{"formula": "tetragonal Pt₉Mg₂Sc", "sg": "P4/mmm, no. 123", "xc": "r2SCAN meta-GGA", "interband ε2 (3 eV)": 13, "interband ε2 (5 eV)": 7.9}
{"formula": "monoclinic RuMg₃Y", "sg": "P2₁/m, no. 11", "xc": "r2SCAN meta-GGA", "interband ε2 (0.5 eV)": 84, "interband ε2 (0.75 eV)": 69, "interband ε2 (1 eV)": 44, "interband ε2 (1.25 eV)": 29, "interband ε2 (1.5 eV)": 22, "interband ε2 (2 eV)": 16}
{"formula": "hexagonal Ir₃WY₂", "sg": "P6₃/mmc, no. 194", "xc": "r2SCAN meta-GGA", "interband ε2 (0.5 eV)": 53, "interband ε2 (0.75 eV)": 16, "interband ε2 (1 eV)": 18, "interband ε2 (1.25 eV)": 26, "interband ε2 (1.5 eV)": 28, "interband ε2 (2 eV)": 22}
{"formula": "hexagonal Sn₂Al₃PtY₃", "sg": "P-62m, no. 189", "xc": "r2SCAN meta-GGA", "interband ε2 (0.5 eV)": 24, "interband ε2 (0.75 eV)": 11, "interband ε2 (1 eV)": 11, "interband ε2 (1.25 eV)": 16, "interband ε2 (1.5 eV)": 19, "interband ε2 (2 eV)": 22}
{"formula": "tetragonal ZnRh₄Ca₂Ge₃", "sg": "P-4m2, no. 115", "xc": "r2SCAN meta-GGA", "interband ε2 (0.5 eV)": 81, "interband ε2 (0.75 eV)": 50, "interband ε2 (1 eV)": 34, "interband ε2 (1.25 eV)": 30, "interband ε2 (1.5 eV)": 25, "interband ε2 (2 eV)": 17}
{"formula": "tetragonal GaFe₆Si", "sg": "P4/mmm, no. 123", "xc": "r2SCAN meta-GGA", "interband ε2 (0.5 eV)": 42, "interband ε2 (0.75 eV)": 25, "interband ε2 (1 eV)": 21, "interband ε2 (1.25 eV)": 20, "interband ε2 (1.5 eV)": 18, "interband ε2 (2 eV)": 18}
{"formula": "BaSr2CaAu", "sg": "P4/mmm", "xc": "r2SCAN meta-GGA", "interband ε2 (0.5 eV)": 44, "interband ε2 (0.75 eV)": 43, "interband ε2 (1 eV)": 25, "interband ε2 (1.25 eV)": 16, "interband ε2 (1.5 eV)": 12, "interband ε2 (2 eV)": 8.8}
{"formula": "orthorhombic NiMgSr", "sg": "Immm, no. 71", "xc": "r2SCAN meta-GGA", "interband ε2 (3 eV)": 6.6, "interband ε2 (5 eV)": 2.1}
{"formula": "orthorhombic TiScSi₂", "sg": "Amm2, no. 38", "xc": "r2SCAN meta-GGA", "interband ε2 (0.5 eV)": 33, "interband ε2 (0.75 eV)": 32, "interband ε2 (1 eV)": 28, "interband ε2 (1.25 eV)": 24, "interband ε2 (1.5 eV)": 19, "interband ε2 (2 eV)": 16}
{"formula": "tetragonal InNbZr₂", "sg": "P4/mmm, no. 123", "xc": "r2SCAN meta-GGA", "interband ε2 (3 eV)": 20, "interband ε2 (5 eV)": 11}
{"formula": "BaSrPt2As2", "sg": "P-3m1", "xc": "r²SCAN+rVV10", "interband ε2 (0.5 eV)": 1.5, "interband ε2 (0.75 eV)": 1.7, "interband ε2 (1 eV)": 8.6, "interband ε2 (1.25 eV)": 21, "interband ε2 (1.5 eV)": 21, "interband ε2 (2 eV)": 5.8}
{"formula": "orthorhombic Al₅Rh₂La", "sg": "Immm, no. 71", "xc": "r2SCAN meta-GGA", "interband ε2 (3 eV)": 10, "interband ε2 (5 eV)": 7.9}
{"formula": "tetragonal FeMnCr", "sg": "I4mm, no. 107", "xc": "r2SCAN meta-GGA", "interband ε2 (0.5 eV)": 23, "interband ε2 (0.75 eV)": 21, "interband ε2 (1 eV)": 26, "interband ε2 (1.25 eV)": 34, "interband ε2 (1.5 eV)": 33, "interband ε2 (2 eV)": 24}
{"formula": "cubic Cr₄VHf", "sg": "F-43m, no. 216", "xc": "r2SCAN meta-GGA", "interband ε2 (0.5 eV)": 20, "interband ε2 (0.75 eV)": 24, "interband ε2 (1 eV)": 34, "interband ε2 (1.25 eV)": 40, "interband ε2 (1.5 eV)": 49, "interband ε2 (2 eV)": 52}
{"formula": "tetragonal Al₂Rh₂La", "sg": "I4/mmm, no. 139", "xc": "r2SCAN meta-GGA", "interband ε2 (0.5 eV)": 85, "interband ε2 (0.75 eV)": 61, "interband ε2 (1 eV)": 40, "interband ε2 (1.25 eV)": 27, "interband ε2 (1.5 eV)": 21, "interband ε2 (2 eV)": 18}
{"formula": "monoclinic AuAg₃La", "sg": "P2₁/m, no. 11", "xc": "r2SCAN meta-GGA", "interband ε2 (0.5 eV)": 74, "interband ε2 (0.75 eV)": 52, "interband ε2 (1 eV)": 36, "interband ε2 (1.25 eV)": 27, "interband ε2 (1.5 eV)": 21, "interband ε2 (2 eV)": 13}